Computed values

Compound	Theory	Remark	Index of refraction at 633 nm
glassy C<sub>0.39</sub>B<sub>0.31</sub>H<sub>0.3</sub> (1.558 g/cc)	r²SCAN with HSE06's shift	a learned potential made the glass; this method failed a lab check: refractive index	2.977
glassy Ga<sub>0.53</sub>In<sub>0.26</sub>Zn<sub>0.21</sub>O<sub>1.395</sub>	r²SCAN with HSE06's shift	a learned potential made the glass	1.986
glassy Si<sub>0.36</sub>C<sub>0.26</sub>N<sub>0.26</sub>H<sub>0.12</sub> (2.905 g/cc)	r²SCAN with HSE06's shift	a learned potential made the glass; this method failed a lab check: refractive index	2.472